DFT results

Within DFT (r2SCAN), MgNi2H3 [Cmce] is found to have a H2 release energy of 0.33 eV per molecule and a weight fraction released as H2 in the first step of 0.70 %.
Within DFT (r2SCAN), CsMgH3 [P63/mmc] (species: H2, start: crystal) is found to have a H2 release energy of 0.80 eV per molecule and a weight fraction released as H2 in the first step of 0.31 %.